Computed values

- Ca7Tl2AlO2 (Cmmm): vdW-DF-cx magnetic moment 0.00 μB/atom
- GdLiS2 (I4_1/amd, #141): r²SCAN magnetic moment 0.00 μB/atom
- In2Pd4Ti3 (C2/m, #12): r²SCAN volume 16.5 Å³/atom
- NbScW4 (F-43m, #216): r²SCAN states at the Fermi level per eV per atom of its element (Sc 3d) 0.22, states at the Fermi level per eV per atom of its element (Nb 4d) 0.21, states at the Fermi level per eV per atom of its element (W 5d) 0.34
- O6Ru2Zn (P321, #150), at a temperature of 600 K: r²SCAN cubic forces at classical thermal displacements percent of harmonic 21, four phonon percent of heat carrying phonons scattering 6, tunnelling percent of conductivity 20
- Ba3PdSr (Pm-3m, #221): r²SCAN field gradient Vzz (Ba) -8.03 ×10²¹ V/m², field gradient's asymmetry (Ba) 0.00, quadrupole coupling size (Ba) 45.8 MHz, highest NQR line (Ba) 22.9 MHz, field gradient Vzz (Sr) 0.00 ×10²¹ V/m², field gradient Vzz (Pd) 0.00 ×10²¹ V/m²
- GeHfTe4 (Cmc2_1, #36): rev-vdW-DF2 depth of a free layer's highest filled level below the vacuum's 4.84 eV, net moment of a free layer 0 μB per nm², calculated excess of a free layer's least direct gap over its band gap 0.08 eV, calculated excess of a free layer's band gap over the crystal's 0.44 eV
- O3PbZr (Cm, #8): r²SCAN energy above hull 38 meV/atom, cohesive energy 6.11 eV/atom, density 7.89 g/cm³, formation energy with spin-orbit coupling -2.645 eV/atom [measured: O3PbZr (Pbam): density 8.3 g/cm³]
- C12H32Br2CoO10 (P-1, #2): r2SCAN+rVV10 mean field temperature 5.5 K, Curie Weiss temperature -5.5 K, magnon bandwidth 0.95 meV, fastest magnon speed 0.92 km/s
- B2Pt6Sr (P6/mmm, #191): GGA-PBEsol (remark: without LO-TO splitting) highest zone-center phonon 647 cm-1
- CuRhZn2 (331) surface (Fm-3m, #225): r²SCAN work function 4.59 eV
- AuO2Sc (P6_3/mmc, #194): HSE calculated band gap 3.01 eV
- Ca12MgCu5 (Immm): r²SCAN mean Bader charge (Ca) 1.07 e, mean Bader charge (Mg) -2.45 e, mean Bader charge (Cu) -1.97 e
- Sc2NiAl (P4/mmm): LDA (remark: doubtful: it includes the strain energy of another functional's geometry) formation energy -0.49 eV/atom
- BiSe3Sr (C2/m, #12): r2SCAN+rVV10 elastic constant (C44) 8.0 GPa, elastic constant (C55) 10.5 GPa, elastic constant (C66) 8.8 GPa, elastic constant (C15) -5.1 GPa, elastic constant (C25) 0.4 GPa, elastic constant (C35) 4.6 GPa
- m-HfO2, pair made of In at the Hf position and an interstitial H atom: PBE0 binding energy (positive if they attract) (In_Hf(0) + H_i(+1) → In_Hf–H_i(+1)) 0.29 eV, binding energy (positive if they attract) (In_Hf(-1) + H_i(+1) → In_Hf–H_i(0)) 0.48 eV, binding energy (positive if they attract) (In_Hf(-1) + H_i(-1) → In_Hf–H_i(-2)) -0.13 eV